We ran r2SCAN on potassium yttrium bismuth sulfide (K$_2$YBiS$_4$) (space group #10) (under uniaxial strain of +1.5% in the [100] direction) (remark: without LO-TO splitting) and found that its highest optical phonon frequency at Γ is 266 cm^-1.

We ran HSE06 on mercury arsenide (HgAs$_2$) (space group #164) and found that its high-frequency relative permittivity is 12.9, its refractive index (RI) is 3.59, its n$_{max}$ − n$_{min}$ is 0.421, its below-bandgap Fresnel reflectance is 0.318 and its α$_e$ is 15.4 Å³ per formula unit.

When Kr (space group #194) is calculated with SevenNet-0+D3(BJ) (machine-learned potential), the lowest optical phonon frequency at Γ (imaginary shown as negative) is 28.99 cm^-1.

When InGeF3 (space group Cm) is calculated with r2SCAN+rVV10, the electron occupation of the 5s subshell per indium atom is 1.8, the barycentre of the filled part of the In 5s band referenced to the valence band edge E$_v$ is -1.97 eV, the electron occupation of the 5p subshell per indium atom is 0.6, the barycentre of the filled part of the In 5p band referenced to the valence band edge E$_v$ is -3.65 eV, the electron occupation of the 4s subshell per germanium atom is 1.5 and the barycentre of the filled part of the Ge 4s band referenced to the valence band edge E$_v$ is -4.99 eV.

We ran r2SCAN on intermetallic Ba$_3$InSn$_8$ (space group #156) and found that its reflectivity at 450 nm is 68 %, its reflectivity at 550 nm is 67 %, its reflectivity at 633 nm is 68 % and its reflectivity at 650 nm is 69 %.

We ran r2SCAN on palladium gold germanide (Pd$_4$Au$_3$Ge) (space group #139) and found that its Bader volume averaged over Pd sites is 15.2 Å³, its Bader volume averaged over Au sites is 17.5 Å³ and its Bader volume averaged over Ge sites is 13.6 Å³.

When aluminum titanium oxide (Al$_2$TiO$_5$) (space group #15) is calculated with r2SCAN, the bulk modulus B is 229 GPa.

We ran r2SCAN on diffusion of interstitial B in ordered zinc blende In$_{0.5}$Ga$_{0.5}$As (singly positive) and found that its ΔE$_m$ for migration in the (0 0 1) plane is 1.01 eV.

We ran r2SCAN+rVV10 on InNa$_2$SbSe$_4$ (space group #10) and found that its mean Bader charge on sodium atoms is 0.85 e, its mean Bader charge on indium atoms is 1.27 e, its mean Bader charge on antimony atoms is 1.09 e and its mean Bader charge on selenium atoms is -1.01 e.

We ran r2SCAN on AsBBa$_2$Pd$_6$ (space group #166) and found that its 11 component of the elastic stiffness tensor in Voigt notation is 127 GPa, its 12 component of the elastic stiffness tensor in Voigt notation is 72.8 GPa, its 13 component of the elastic stiffness tensor in Voigt notation is 84.7 GPa, its 33 component of the elastic stiffness tensor in Voigt notation is 123 GPa, its 44 component of the elastic stiffness tensor in Voigt notation is 29.8 GPa and its 14 component of the elastic stiffness tensor in Voigt notation is -6.2 GPa.

When intermetallic Zr$_2$Pd$_2$Zn$_3$ (space group #12) is calculated with r2SCAN (remark: metallic, and in good metals electrons carry most of the heat), the B/G is 2.61, the longitudinal sound velocity v$_L$ is 4.94 km/s, the transverse sound velocity is 2.49 km/s, the v$_m$ is 2.79 km/s, the Debye temp. is 325 K and the κ$_{ph}$,min is 0.84 W/m-K.

We ran r2SCAN on Cu2Zn3Ga (space group C2/m) and found that its absorptive part of the interband relative permittivity at 3 eV is 18 and its absorptive part of the interband relative permittivity at 5 eV is 4.9.

We ran r2SCAN on ordered Zn$_{0.5}$Cd$_{0.5}$S$_2$ (space group #14) and found that its volume is 19 Å³/atom.

When lanthanum beryllium aluminum sulfide (La$_3$BeAlS$_7$) (space group #173) is calculated with r2SCAN, the rms atomic displacement of lanthanum per Cartesian direction at 298 K is 0.096 angstrom, the rms atomic displacement of beryllium per Cartesian direction at 298 K is 0.102 angstrom, the rms atomic displacement of aluminum per Cartesian direction at 298 K is 0.089 angstrom and the rms atomic displacement of sulfur per Cartesian direction at 298 K is 0.094 angstrom.

We ran r2SCAN on HfTiV4 (space group F-43m) and found that its magnitude of the spin contribution to the titanium magnetic moment in the presence of SOC is 0.52 μB.

When a neutral Sc monovacancy (V$_{Sc}$) in yttrium scandium hafnium nitride (YSc$_2$Hf$_3$N$_6$) (space group #12) (36-atom supercell, elemental reference states) is calculated with PBEsol (remark: doubtful), the defect formation energy is 4.1 eV.

When CsInS2 (space group R-3m) is calculated with PBEsol, the formation energy per atom is -0.9 eV atom⁻¹.

When trigonal Se is calculated with r2SCAN, the net magnetization is 0.0 μ_B/atom.

We ran r2SCAN with HSE06 band edges on the Li self-interstitial (Li$_{i}$) in lithium magnesium ruthenium hydride (LiMg$_2$RuH$_7$) (space group #194) and found that its (+/0) level relative to the valence band maximum is 4.19 eV and its (+/0) level's depth below the conduction band minimum is 0.35 eV.

When Cs2MnV2O6Br2 (space group Cmm2) is calculated with r2SCAN+U, the average self-force constant of Cs is 24 N/m, the average self-force constant of Mn is 102 N/m, the average self-force constant of V is 799 N/m, the average self-force constant of O is 257 N/m and the average self-force constant of Br is 38 N/m.

When rock salt MnO is calculated with rMGGAC (remark: not the ground state), the net magnetization is 2.5 μ_B/atom.

When Pu3Cl7F (space group Cm) is calculated with r2SCAN+rVV10, the Fermi-level density of states g(E$_F$) in the presence of SOC is 0.70 per eV per atom.

When B$_2$MgO$_7$U (space group #57) (absolute temperature 600 K) is calculated with r2SCAN, the median lifetime of heat-carrying phonons is 3.1 ps.

We ran r2SCAN on cesium americium niobium oxide (CsAmNb$_2$O$_7$) (space group #26) and found that its magnitude of the spin contribution to the americium magnetic moment in the presence of SOC is 5.22 μB and its total spin moment M$_{spin}$ with spin–orbit coupling (SOC) is 5.83 μB per formula unit.

We ran PBEsol+DMFT on FeNi2 (space group Pnma) and found that its largest persistent d-electron local moment in the paramagnet is 2.307 μB and its maximum equal-time d-shell moment is 2.618 μB.

We ran r2SCAN+rVV10 with HSE06 band edges on gallium arsenide (111)B on top of zirconium diselenide (0001) and found that its VBO (GaAs − ZrSe$_2$) is 0.566 eV and its CBO (GaAs − ZrSe$_2$) is 1.03 eV.

When HP-B$_3$KO$_5$ (absolute temperature 300 K) is calculated with r2SCAN, the median group speed of heat-carrying modes in the direction of best heat conduction is 2.5 km/s and the median relaxation time of heat-carrying phonons along the highest-κ direction is 1.7 ps.

We ran PET-OMat-S+D3(BJ) (machine-learned potential) on a sheet of Bi2Sb2STe5 (space group P2/m) (1 layer) and found that its cleavage energy E$_{cl}$ is 0.4 J/m².

When yttrium vanadium antimonide (YVSb$_3$) (space group #57) is calculated with r2SCAN, the magnitude of the spin contribution to the vanadium magnetic moment in the presence of SOC is 2.01 μB.

When intermetallic Sr$_3$Pt$_4$In$_2$ (space group #12) is calculated with r2SCAN, the shear modulus is 26.5 GPa, the Young's modulus is 71.0 GPa, the Poisson's ratio is 0.34, the theoretical density is 9.48 g cm⁻³, the bulk modulus −V(∂P/∂V) is 70.8 GPa and the universal anisotropy factor A$_U$ is 0.38.

When PrSbO₄ (space group No. 14) is calculated with HSE06 (remark: 4f levels left out), the calculated minimum direct energy gap is 4.98 eV, the calculated band-gap energy (incl. SOC) is 4.97 eV and the calculated minimum vertical band gap in the presence of SOC is 4.97 eV.

When normal spinel Mg$_2$O$_4$Sn(100) (space group #227) is calculated with r2SCAN, the surface energy γ is 1.6 J/m².